Computed values

1. Cs2Te2 (Pbam): r2SCAN+rVV10 highest mode slope 3.3 cm-1/GPa, highest mode Gruneisen parameter 0.30, least Gruneisen parameter of modes from 50 cm-1 0.3, bulk modulus 16 GPa
2. CdAsP (I212121): PET-OMAD-S (machine-learned potential) shear modulus (Hill average) 22.36 GPa, Young's modulus (Hill average) 57.55 GPa, Poisson's ratio (Hill average) 0.287, longitudinal speed of sound in a polycrystal 3.788 km/s, transverse speed of sound in a polycrystal 2.071 km/s, elastic Debye temperature 241.2 K
3. CrWF7 (P-1): r2SCAN+U+rVV10 density 5.52 g/cm³, energy above competing phases 16 meV/atom
4. VW2Se4S2 (P3m1): r2SCAN+rVV10 log moment slope with log volume 0.37, hydrostatic bulk modulus 34.8 GPa